Calculated properties

Formula & Space group & System & Functional & Remark & Result \\
\hline
Pb$_{2}$Nb$_{2}$O$_{7}$ & Cmc2$_{1}$, No. 36 & - & r2SCAN & - & hole mass (harmonic mean over directions) 1.628 m_e \\
C$_{4}$H$_{9}$NO$_{4}$Se & Pc, No. 7 & at a pressure of 4.5 GPa & LDA & - & hole mass (harmonic mean over directions) 1.358 m_e \\
GaSc$_{4}$N$_{5}$ & I4/m, No. 87 & - & AK13 & - & hole mass (harmonic mean over directions) 0.449 m_e \\
LiLaRhSb & F-43m, No. 216 & - & LDA & - & hole mass (harmonic mean over directions) 0.315 m_e \\
Al$_{2}$Sn$_{2}$O$_{7}$ & C2/c, No. 15 & fixed Al$_{2}$Ge$_{2}$O$_{7}$ cell & r2SCAN & - & hole mass (harmonic mean over directions) 1.294 m_e \\
CaBiSbTiO$_{6}$ & R3, No. 146 & - & MS1 & - & hole mass (harmonic mean over directions) 3.730 m_e \\
InY$_{2}$AlN$_{4}$ & I-4, No. 82 & - & r2SCAN & doubtful & hole mass (harmonic mean over directions) 2.151 m_e \\
Ba$_{2}$PtO$_{4}$ & Cmmm, No. 65 & - & PBEsol & doubtful: the gap is so narrow that the bands may be inverted & hole mass (harmonic mean over directions) 1.103 m_e \\
BaCu2GeS3Se & P1 & - & r²SCAN+D3(BJ) & - & hole mass (harmonic mean over directions) 0.783 m_e \\
Cu$_{2}$TiSe$_{2}$Te & Imm2, No. 44 & under biaxial strain of +3% in the (001) plane, other dimensions fixed & PBEsol & doubtful: the gap is so narrow that the bands may be inverted & hole mass (harmonic mean over directions) 0.542 m_e \\
Mg$_{7}$HgO$_{8}$ & Cmmm, No. 65 & - & r2SCAN & - & hole mass (harmonic mean over directions) 1.373 m_e \\
BaSrH$_{3}$Cl & C2/m, No. 12 & - & PBEsol & - & hole mass (harmonic mean over directions) 0.314 m_e; shear modulus (Hill average) 21.93 GPa; Young's modulus (Hill average) 55.07 GPa; Poisson's ratio (Hill average) 0.256; longitudinal speed of sound in a polycrystal 4.049 km/s \\
Zn$_{2}$SnSiO$_{6}$ & R3, No. 146 & fixed Zn$_{2}$SnGeO$_{6}$ cell & vdW-DF & doubtful & hole mass (harmonic mean over directions) 4.591 m_e \\
Cd2Zn2SSe3 & Amm2 & - & r²SCAN-L & - & hole mass (harmonic mean over directions) 0.275 m_e \\
Y$_{2}$C$_{3}$N$_{6}$ & C2/m, No. 12 & - & HSE06 & doubtful & hole mass (harmonic mean over directions) 1.538 m_e \\
Nb3TeCl7 & P3m1 & - & rev-vdW-DF2 & doubtful & hole mass (harmonic mean over directions) 4.419 m_e \\